Computed values

AgCr2S4 [C2/m] was studied in r²SCAN, where its magnetic moment equals 5.08 μB/formula unit.
HfMn6GaGe5 [P6mm] was studied in r²SCAN, where its total spin moment per formula unit equals 0.00 μB.
half-Heusler NaZnSb [F-43m] was studied in HSE06, where its magnetic moment equals 0.00 μB/formula unit.
Within r²SCAN, Mg2VCo5B2 [P4/mbm] is found to have a magnetic moment of 0.1 μB/formula unit.
PdTi4Te8 [C2/m] was studied in r²SCAN, where its net moment per formula unit equals 0.00 μB.
Within HSE06, LuY3O6 [R-3] is found to have a total spin moment per formula unit of 0.00 μB.
Within r²SCAN, caesium dimolybdate [C2/c] is found to have a total magnetic moment per formula unit of 0.00 μB.
Within r²SCAN, Cs5Nb12O32 [C2/m] is found to have a total magnetic moment of 0.00 μB per formula unit.
D03 Fe3Ga [Fm-3m] was studied in r²SCAN+rVV10, where its net moment equals 7.21 μB per formula unit.
Within r²SCAN, L12 Ni3Sn [Pm-3m] is found to have a total magnetic moment of 0.00 μB/formula unit.
Within r²SCAN, RbBaBiF6 [Cm] is found to have a magnetic moment per formula unit of 0.00 μB.
Within r²SCAN+rVV10, Cs2NaInF6 [Fm-3m] is found to have a magnetic moment of 0.00 μB per formula unit.
Within PBE, VRuGe [Ima2] (remark: another spin order may be lower) is found to have a magnetic moment per formula unit of 0.58 μB.
Within HSE06+D3, PbAsO3Br [R-3] is found to have a magnetic moment per formula unit of 0.00 μB.
Within r²SCAN, MnFe2Pt3 [P2/m] (remark: not the ground state) is found to have a total magnetic moment of 11.59 μB/formula unit.
Within r²SCAN, ottemannite (Sn2S3) [Pnma] is found to have a net magnetic moment of 0.00 μB/formula unit.